Compound; Symmetry; Case; Theory; Remark; Result; lab value
Cr2La2O7Sr; I4/mmm, tetragonal; -; r2SCAN+U; -; net magnetic moment μ 0.00 Bohr magnetons per atom; -
(10-11) NiAs-type STi surface; -; outermost layer a half layer of Ti, subsurface S; r²SCAN; -; mean tensile surface stress (τ_11 + τ_22)/2 -0.1 N/m; -
monolayer arsenene on TiN(100); -; -; r2SCAN+rVV10; -; "unrelaxed W_sep 0.855 J m-2; out-of-plane spacing between the 2D layer and the electrode 2.804 Å; WF of the contact 2.870 eV; change in E_vac after adding the 2D layer 0.946 eV"; -
SrLa2SnN4; Cmcm; -; r2SCAN shifted to the HSE06 gap; -; "computed onset energy in excess of the band gap E_g 0.64 eV; energy at which direct absorption first reaches 10 per micrometre 2.72 eV; α_dir(589 nm) 0.13 per μm; photovoltaic efficiency limit of a 0.5 μm film from direct optical transitions 12.5 %"; -
CeNa2SbSe4; P2/m, monoclinic; -; r2SCAN+rVV10; -; net magnetic moment μ 0.12 Bohr magnetons per atom; -
crystalline PdRu gate on a-HfSiO4, with 4.5 O/nm² at the interface; -; -; r2SCAN with HSE06 band edges; "a learned potential made the glass; doubtful"; p-type barrier height 3.122 eV; -
Cl4OOsTl; C2/m, monoclinic; (100) in-plane biaxial strain of +1%; r2SCAN+rVV10; -; lowest zone-center optical phonon frequency (negative if imaginary) 41.89 1/cm; -
amorphous 53.8SnO2–18.6Ga2O3–9.6In2O3–17.9ZnO (mol%); -; -; r2SCAN+rVV10; a learned potential made the glass; mass per unit volume 6.28 g/cm^3; -
La2Pd3RhSi4; P-4m2, tetragonal; -; r²SCAN; -; "5d-projected local density of states at the Fermi level per eV per lanthanum atom 0.69; 4f-projected local density of states at the Fermi level per eV per lanthanum atom 0.068; 4d-projected local density of states at the Fermi level per eV per rhodium atom 0.90; 4d-projected local density of states at the Fermi level per eV per palladium atom 0.25; 3p-projected local density of states at the Fermi level per eV per silicon atom 0.39"; -
(01-15) N3SY4 surface; R-3m, rhombohedral; -; r2SCAN+rVV10; -; work function 2.61 eV; -
C41H35FeNP2; P1, triclinic; -; r2SCAN+rVV10 shifted to the HSE06 gap; -; "zero-frequency electronic refractive index 1.85; ε_∞ 3.43; refractive index at 589 nm 1.91; Δn (long-wavelength limit) 0.148; optical birefringence at 589 nm 0.198; Abbe number 16"; -
C5Ti5W; C2/m, monoclinic; -; r²SCAN; -; "imaginary part of the dielectric constant due to interband transitions at 0.5 eV 48; imaginary part of the dielectric constant due to interband transitions at 0.75 eV 37; imaginary part of the dielectric constant due to interband transitions at 1 eV 31; imaginary part of the dielectric constant due to interband transitions at 1.25 eV 26; imaginary part of the dielectric constant due to interband transitions at 1.5 eV 26; imaginary part of the dielectric constant due to interband transitions at 2 eV 17"; -
AuSc2Zn; Pmmn, orthorhombic; -; r²SCAN; -; density of states at the Fermi level with spin-orbit coupling 0.32 per eV per atom; -
ScSnF7; Imma; -; r²SCAN; -; bulk modulus 23 GPa; -
Ba2CaO6W; I4/m, tetragonal; La at the Ca position (La_Ca), in the growth regime where the defect forms most readily; r2SCAN with HSE06 band edges; further charges may be stable; defect formation enthalpy with the Fermi energy at midgap -1.21 eV; -
In(001) on top of Pt3Ge2(101), fit 2; -; -; r2SCAN+rVV10; -; "interfacial work of separation 1.92 J m-2; shortest interatomic distance across the interface 2.67 Å; work function difference (In minus Pt3Ge2) -1.10 eV"; -
Ce3Ni4Si4; Immm, orthorhombic; -; r²SCAN; -; computed bandgap 0.00 eV; -
HoN(100) on top of ZnSnF6(11-20); -; -; r2SCAN+rVV10; -; "interfacial work of separation 1.07 J m-2; shortest interatomic distance across the interface 2.17 Å; interfacial dipole -2.92 eV"; -
Nb2O14S3; Pna2_1, orthorhombic; F at the O position (F_O), position 4a, x/a = 0.12, y/b = 0.65, z/c = 0.23; r2SCAN with HSE06 band edges; -; "zero-phonon transition energy for hole capture by the q = 0 defect 3.44 eV; reorganization energy for hole capture by the q = 0 defect 1.04 eV; mean phonon energy E_ph for capture of a hole by the 0 charge state 109 meV; lower bound on the electron–phonon coupling strength (Huang–Rhys S) for hole capture at defect charge 0 9.5; photoluminescence peak energy for radiative recombination of a valence-band hole with the defect in charge state 0 2.40 eV"; -
Sr2OTe; P4/nmm; on the lattice of Ba2OTe; DD-RSH-CAM+SOC; -; computed bandgap 3.35 eV; -
GdTmAg2O4; P-3m1; -; HSE06; 4f levels left out; computed bandgap 3.74 eV; -
TaCl5; C2/m; -; rev-vdW-DF2; -; formation energy per atom -1.52 eV per atom; formation enthalpy -858 kJ/mol, or -1.48 eV/atom (monoclinic)
Fe3Ir12V; P4/mmm, tetragonal; -; r²SCAN; -; "average Bader charge of V 1.42 e; average Bader charge of Fe 0.91 e; average Bader charge of Ir -0.35 e"; -
Sc3Ag2In3; P-62m; -; r²SCAN; -; "V_zz(In) -9.43 ×10²¹ V/m²; asymmetry parameter η of the In EFG tensor 0.10; magnitude of the In quadrupole coupling constant 176 MHz; highest NQR transition frequency for In 29.3 MHz"; -
CuGe3La3; Imm2, orthorhombic; -; r²SCAN; -; formation energy per atom -0.83 eV per atom; -
Cu10Mn2S13Sb4; I-42m, tetragonal; -; r²SCAN; -; "ab-plane hole mass 1.8 m0; c-axis hole effective mass 2.8 m0"; -
Cu3Au-type MnNi3; -; -; PBEsol+DMFT at 600 K with a fixed double counting; -; magnetic-ion character at the poorer band edge in DMFT, set to 0 if gapless or if a wide band determines the gap 0.00 %; -
La4MgRu; F-43m, cubic; -; r²SCAN; -; "absorption cross section per unit volume of a small sphere in water from 400 to 700 nm 16 μm²/μm³; absorption cross section per unit volume of a small sphere in water from 700 to 1350 nm 4.0 μm²/μm³"; -
Ba3NiGe2O8; P-3m1; -; r2SCAN+U; -; "bulk-to-shear modulus ratio 1.92; v_l 5.29 km/s; shear sound velocity 2.94 km/s; Debye velocity 3.27 km/s; T_Debye 396 K; lower limit of lattice thermal conductivity 1.0 W/(m K)"; -
Ca2NiRhSb2; Ibam, orthorhombic; -; r²SCAN; -; "V_zz(Ca) -0.87 ×10²¹ V/m²; asymmetry parameter η of the Ca EFG tensor 0.07; magnitude of the Ca quadrupole coupling constant 0.857 MHz; highest NQR transition frequency for Ca 0.184 MHz; V_zz(Ni) 3.53 ×10²¹ V/m²; asymmetry parameter η of the Ni EFG tensor 0.57"; -
EuScAs; I4/mmm; -; r²SCAN; -; "on-site magnetic moment m_Eu 6.97 μB; on-site magnetic moment m_Sc 0.43 μB; on-site magnetic moment m_As -0.10 μB"; -
B2C4Ca9Cl8; Cmcm, orthorhombic; -; r²SCAN; -; "average Bader charge of Ca 1.51 e; average Bader charge of B 1.61 e; average Bader charge of C -2.50 e; average Bader charge of Cl -0.85 e"; -